crystal; space group; theory; Mg a-axis RMS displacement at 298 K [Å]; root-mean-square displacement of magnesium atoms along b at 298 K [Å]; rms vibrational amplitude of magnesium in the c direction at 298 K [Å]; Te a-axis RMS displacement at 298 K [Å]; root-mean-square displacement of tellurium atoms along b at 298 K [Å]; rms vibrational amplitude of tellurium in the c direction at 298 K [Å]
monoclinic Mg2Te3; C2/c; r2SCAN+rVV10; 0.171; 0.143; 0.124; 0.150; 0.115; 0.109